DFT results

With DD-r2SCANH with spin-orbit coupling, we obtain for Tl₂Si₂O₇ (space group C2/m) a calculated band gap of 3.7 eV.